Crystal	Symmetry	Method	Remark	Result
K1 Mn2 O4	P1	r²SCAN+U	-	net magnetic moment 0.00 μB per formula unit
NbP (niobium phosphide)	I4₁md	r²SCAN+rVV10	-	total spin moment 0.00 μB per formula unit
Ru1 Ta2 W1	Fm3̄m	r²SCAN	-	total magnetic moment per formula unit 0.00 μB
KFeO₂ (potassium ferrite)	Pna2₁	r²SCAN+U	-	net moment per formula unit 0.00 μB
Co1 Li2 O6 Si2	C2/c	r²SCAN	another spin order may be lower	magnetic moment per formula unit 3.00 μB
Ag1 Cu2 Ni9	C2/m	HSEsol	another spin order may be lower	total magnetic moment per formula unit 7.69 μB
B3 Be6 Sc2 Si3 Zr4	P6̄2m	r²SCAN	-	magnetic moment per formula unit 0.00 μB
GdZrAu2Ga2	P-6m2	r²SCAN	-	magnetic moment 7.75 μB/formula unit
RbNaO	P4/nmm	r²SCAN	-	net magnetic moment 0.00 μB/formula unit
Hf1 Se4 V1	Pc	HSEsol	another spin order may be lower	magnetic moment 1.00 μB per formula unit
Ir1 Sc1 Te1	F4̄3m	HSE	-	total spin moment 0.00 μB per formula unit
Br3 I1 Ti2	Pmn2₁	r²SCAN+U+rVV10	-	net moment 0.00 μB per formula unit
stishovite (SiO2)	P42/mnm	GGA-PBE	-	total spin moment 0.00 μB/formula unit
Co2 Yb1	Fd3̄m	SOGGA	4f moments left out	net moment 1.73 μB/formula unit
Al2 In1 Ru5	Cmmm	MGGAC	another spin order may be lower	net magnetic moment 2.24 μB/formula unit
Cl3 Li1 Mn1	R3̄	WC	other calculations of this phase find no net moment	total magnetic moment 5.0 μB/formula unit
Ca2CuO3	Immm	B3LYP	in its own antiferromagnetic order	magnetic moment 0.00 μB per formula unit
Li2 Ni1 O2	Cmc2₁	r²SCAN+U	-	total spin moment 0.00 μB/formula unit
Cu1 Rb1 Te3 Ti1	Pnna	r²SCANh	-	total magnetic moment per formula unit 0.00 μB
F6 In1 Tl3	Fm3̄m	HSE	-	net moment 0.00 μB per formula unit
SrPdPb	Pnma	GGA-PBE	-	net magnetic moment 0.00 μB per formula unit
CsHf5Zr4N10	R-3m	r²SCAN	-	net moment per formula unit 0.00 μB
Sb2TeS2	R3m	vdW-DF-cx	-	magnetic moment 0.00 μB per formula unit
Ge2 Mn1 Ni3	P6₃/mmc	r²SCAN+rVV10	-	net magnetic moment 0.00 μB/formula unit
Ag1 Hg1 Te2 Tl1	Cmc2₁	r²SCAN+rVV10	-	magnetic moment per formula unit 0.00 μB
LuPuO4	P4/mmm	r²SCAN	-	magnetic moment 3.0 μB/formula unit
Ge3 Sn1	P4̄m2	r²SCAN+rVV10	-	total spin moment 0.00 μB/formula unit
hübnerite (manganese tungstate)	-	WC	other calculations of this phase find no net moment	net moment 5.00 μB/formula unit
Zr32IrTe31	Cm	r²SCAN	the magnetic order is undecided	total magnetic moment 0.57 μB per formula unit
Al3 Fe4 Ru4 Sn1 Ta4	P4̄3m	r²SCAN	the magnetic order is undecided	net magnetic moment per formula unit 0.5 μB
Mo1 S3 Se3 Ti1 Zr1	R3	TASK	another spin order may be lower	total magnetic moment 2.00 μB/formula unit
Mn5 Os1	Cmmm	r²SCAN	doubtful: it relaxed to a cell whose proportions differ from the given one's by over 8%; another spin order may be lower	total magnetic moment 8.95 μB per formula unit